| Compound | Space group | Theory | Result |
|---|---|---|---|
| Ag$_{3}$Br$_{3}$Cl$_{2}$ | Cm, #8 | PET-OMat-S (machine-learned potential) | volume of the unit cell 471.4 Å³; number of formula units Z 2 |
| ordered Ge$_{0.625}$Sn$_{0.375}$ | R3m, #160 | N12 | volume of the unit cell (hexagonal axes, 24 atoms) 656.7 Å³; volume per atom 27.36 Å³ |
| InGa5As6 | P31m | PET-OMat-S (machine-learned potential) | volume of the unit cell 296.9 Å³; number of formula units Z 1; volume per atom 24.74 Å³ |
| NaAlBiH | P6$_{3}$mc, #186 | r²SCAN+D3(BJ) | volume of the unit cell (Z = 2) 183.0 Å³ |
| Zn2HgTe3 | P1 | PET-OMat-S (machine-learned potential) | volume of the unit cell 343.8 Å³; number of atoms in the cell 12; volume per atom 28.65 Å³ |
| A15 Mo$_{3}$Al | Pm$\bar{3}$n, #223 | PBEsol | volume of the unit cell 119.1 Å³; number of formula units Z 2 |
| La$_{2}$CoRh$_{4}$P$_{3}$ | P$\bar{4}$m2, #115 | r2SCAN | volume of the unit cell (Z = 1) 169.2 Å³; volume per atom 16.92 Å³ |
| RbSrCl3 | #148 | HSE06 | volume of the unit cell (hexagonal axes) 1106 Å³; number of atoms in the cell 30 |